DFT results

Compound, Space group, System, Functional, Remark, Result
CHfTa2, Cmmm, uniaxial strain ∥ [100]: +2%, DFT (r2SCAN), -, maximum distance from Ta to its first-shell neighbors 2.137 Å; avg. transverse strain ε_T -0.392 %
C9H8AgN5O3S2, P21, -, r2SCAN+rVV10, -, energy offset between the first and second valence bands 0.01 eV
Ruddlesden-Popper Ca3Ti2O7(100) with a body-centered tetragonal In(110) overlayer, -, -, r2SCAN+rVV10, this method failed a lab check: work of separation, ideal work of separation (W_sep) 0.728 J/m2
C10H20Cl2CuN4O10, P-1, -, r2SCAN+rVV10, -, B/G 2.53; longitudinal sound velocity v_L 4.05 km/s; transverse acoustic velocity 2.06 km/s; average sound velocity 2.31 km/s; characteristic Debye temperature Θ 329 K; minimum lattice thermal conductivity 1.0 W m-1 K-1